formula  case  method  density of states within about 0.2 eV of the Fermi energy [states/eV per atom]  avg. Fermi velocity v<sub>F</sub> [10⁵ m/s]  free-carrier plasma energy averaged over all directions [eV]  directionally averaged resistivity–mean free path product [10⁻¹⁶ Ω m²]  E(ε) − E(0) [meV atom⁻¹]  mean in-plane stress σ<sub>∥</sub> (positive = tensile) [GPa]
NaCl-type ScSb  -1% biaxial strain in the (110) plane  PBEsol  0.184  6.979  3.075  36.77  2.020  -1.365